Computed values

r2SCAN+rVV10 run on In₂CuY (space group No. 63) finished: modulus of rigidity = 42 GPa, E = 108 GPa
r²SCAN run on ZnAuCaSr (space group No. 38) finished: modulus of rigidity = 14.9 GPa, E = 39.3 GPa, Poisson's coefficient ν = 0.32, crystallographic density Dx = 5.78 g cm⁻³, bulk modulus (K) = 35.9 GPa, universal elastic anisotropy (AU) = 0.32